NiAuSn2Bi4 [No. 166]
functional: r2SCAN+rVV10
magnetic moment per formula unit: 0.00 μB

PbLa7GaAl7O24 [No. 146]
functional: r2SCANh
magnetic moment per formula unit: 0.00 μB

Co3Pd2Ni2 [No. 160]
functional: r2SCAN meta-GGA
remark: another spin order may be lower
magnetic moment per formula unit: 8.00 μB

ThB2C [No. 166]
functional: DFT (PBEsol)
magnetic moment per formula unit: 0.00 μB

GdInO2 [No. 166]
functional: r2SCAN meta-GGA
magnetic moment per formula unit: 0.00 μB

CuP2O6 [No. 15]
functional: r2SCAN meta-GGA
remark: the magnetic order is undecided
magnetic moment per formula unit: 0.00 μB

VSe2 [No. 164]
functional: PBE+D3(BJ)
magnetic moment per formula unit: 0.00 μB

Ba3Ga2TiO8 [No. 7]
functional: r2SCAN meta-GGA
magnetic moment per formula unit: 0.00 μB

HfSb [No. 194]
functional: r2SCAN+rVV10
magnetic moment per formula unit: 0.00 μB

V2AlO5 [No. 63]
functional: r2SCAN meta-GGA
remark: other calculations of this phase find no net moment
magnetic moment per formula unit: 3.00 μB

NbS2 [No. 1]
functional: r2SCAN+rVV10
magnetic moment per formula unit: 0.00 μB

TiFeN [No. 129]
functional: SCAN
remark: other calculations of this phase find no net moment
magnetic moment per formula unit: 2.59 μB

K2Au2PaTe4 [C2/m]
functional: r2SCAN+rVV10
magnetic moment per formula unit: 0.00 μB

YCuIn2 [No. 139]
functional: r2SCAN meta-GGA
magnetic moment per formula unit: 0.00 μB

BiVS4 [No. 187]
functional: DFT-LDA
remark: another spin order may be lower
magnetic moment per formula unit: 0.63 μB

NbZrTi2O8 [I-4m2]
functional: DFT (PBEsol)
remark: another spin order may be lower
magnetic moment per formula unit: 0.73 μB